Simulation summary

orthorhombic Ba₂ZnO₃ (space group Immm, no. 71)
functional: DFT-HSE06
theoretical smallest valence-to-conduction band separation at the same k-point: 2.14 eV
bandgap calculated with spin–orbit coupling (SOC): 2.14 eV